## NaPbHfNbO₆ in F-43m
PBEsol results
unit cell volume: 526.6 Å³
number of formula units Z: 4